{"formula": "ErFeO3 orthoferrite", "xc": "r2SCANh", "unit-cell volume (Z = 4) [Å³]": 218.6}
{"formula": "tetragonal K2OsO2Cl4", "sg": "I4/mmm", "xc": "r2SCAN", "unit-cell volume (Z = 2) [Å³]": 426.2}
{"formula": "tetragonal InAlN2", "sg": "I-42d", "xc": "PBE", "unit-cell volume [Å³]": 208.8, "number of formula units Z": 4, "volume per atom [Å³]": 13.05}
{"formula": "monoclinic Ta4ZrNbC2N4", "sg": "Cm", "xc": "PBEsol", "unit-cell volume [Å³]": 282.5, "number of atoms in the cell": 24, "volume per atom [Å³]": 11.77}
{"formula": "monoclinic Sc2InYN4", "sg": "Cm", "xc": "r2SCAN", "unit-cell volume [Å³]": 201.5, "number of atoms in the cell": 16, "volume per atom [Å³]": 12.59}
{"formula": "YMn4Sn2", "sg": "P42/mnm", "xc": "r2SCAN", "unit-cell volume (14 atoms) [Å³]": 279.9, "volume per atom [Å³]": 19.99}
{"formula": "cubic Th3InN", "sg": "Pm-3m", "xc": "r2SCAN", "unit-cell volume (5 atoms) [Å³]": 125.5, "volume per atom [Å³]": 25.10}
{"formula": "orthorhombic Ta2NiRu", "sg": "Cmcm", "xc": "r2SCAN", "unit-cell volume (Z = 4) [Å³]": 240.0}
{"formula": "BaGa2Te4", "sg": "P4/nbm", "xc": "PBEsol", "unit-cell volume [Å³]": 470.8, "number of formula units Z": 2}
{"formula": "monoclinic ZnGeI2Br4", "sg": "C2/c", "xc": "r2SCAN", "unit-cell volume [Å³]": 1340, "number of atoms in the cell": 32}
{"formula": "rhombohedral GdGa3O6", "sg": "R3", "xc": "r2SCANh", "unit-cell volume (hexagonal axes, 30 atoms) [Å³]": 318.6}
{"formula": "orthorhombic BaZnOS", "sg": "Cmcm", "xc": "r2SCANh", "unit-cell volume [Å³]": 311.7, "number of atoms in the cell": 16, "volume per atom [Å³]": 19.48}
{"formula": "cubic SiP4Se8", "sg": "F-43m", "xc": "r2SCAN+rVV10", "unit-cell volume [Å³]": 1208, "number of atoms in the cell": 52}
{"formula": "tetragonal Ta2V2WMo", "sg": "P4mm", "xc": "HISS", "unit-cell volume (6 atoms) [Å³]": 92.72, "volume per atom [Å³]": 15.45}
{"formula": "TiNiAl4", "sg": "P2/c", "xc": "SevenNet-0 (machine-learned potential)", "unit-cell volume (12 atoms) [Å³]": 177.6}
{"formula": "SmRh3B", "sg": "Pm-3m", "xc": "PBEsol", "unit-cell volume [Å³]": 72.98, "number of formula units Z": 1}
{"formula": "tetragonal CdSnBi2", "sg": "I-42d", "xc": "r2SCAN", "unit-cell volume (Z = 4) [Å³]": 612.2}
{"formula": "tetragonal Pb2ZrRuO6", "sg": "P4/mmm", "xc": "PBEsol", "unit-cell volume (10 atoms) [Å³]": 131.6}
{"formula": "W2MoPt", "sg": "P4/mmm", "xc": "PBEsol", "unit-cell volume [Å³]": 61.24, "number of formula units Z": 1}
{"formula": "La3Rh4Si4", "sg": "Immm", "xc": "r2SCAN", "unit-cell volume [Å³]": 430.8, "number of atoms in the cell": 22}
{"formula": "monoclinic In2S3", "sg": "C2/m", "xc": "r2SCAN", "unit-cell volume (20 atoms) [Å³]": 478.4}
{"formula": "Sc3NiPt2Al3", "sg": "P-62m", "xc": "r2SCAN", "unit-cell volume (9 atoms) [Å³]": 151.5}
{"formula": "C2H6Mg", "sg": "P21/c", "xc": "PET-MAD-S 1.6+D3(BJ) (machine-learned potential)", "unit-cell volume (18 atoms) [Å³]": 145.0}
{"formula": "Cs(NH3)OH", "sg": "P21/c", "xc": "r2SCAN+rVV10", "unit-cell volume (Z = 8) [Å³]": 629.4, "volume per atom [Å³]": 11.24}